[r2SCAN meta-GGA] RhCa₃ in P6₃/m: average imaginary part of the interband relative permittivity (800–2500 nm) = 36
[r2SCAN meta-GGA] LaMgAuAl2 in Imm2: average QTAIM atomic volume of La = 24.0 Å3, average QTAIM atomic volume of Mg = 6.7 Å3, average QTAIM atomic volume of Au = 37.3 Å3, average QTAIM atomic volume of Al = 21.3 Å3
[r2SCAN meta-GGA] ZrPd₂O₆ in P3̄1m: Fröhlich polaron coupling constant for holes = 1.54, binding energy E_pol of a hole polaron = 98 meV, average LO phonon energy = 62 meV
[r2SCAN meta-GGA] SnAlMg₁₄ in Amm2: lightness (L*) = 95, CIE a* = 0.00, yellowness (b*) = 0.00, chroma in the CIE L*a*b* colour space = 0.00